1. Fr2Te3 (Cmc21, No. 36): r2SCAN+D4 unit cell volume (Z = 4) 954.9 Å³
2. SnTaFe2 (Fm-3m, No. 225): DFT (r2SCAN) conventional cell volume (Z = 4) 234.9 Å³